Simulation summary

According to DFT-r2SCAN, Ga₁₂PdCa₂ [P4/mmm, No. 123] has a Ca 3d partial density of states at the Fermi level per eV per Ca atom of 0.26, a Pd 4d partial density of states at the Fermi level per eV per Pd atom of 0.071, a Ga 4s partial density of states at the Fermi level per eV per Ga atom of 0.040 and a Ga 4p partial density of states at the Fermi level per eV per Ga atom of 0.21. At the DFT-r2SCAN level, CuNi₁₄Ti [P4/mmm, No. 123] shows a Ti 3d partial density of states at the Fermi level per eV per Ti atom of 0.50, a Ni 3d partial density of states at the Fermi level per eV per Ni atom of 1.12 and a Cu 3d partial density of states at the Fermi level per eV per Cu atom of 0.27.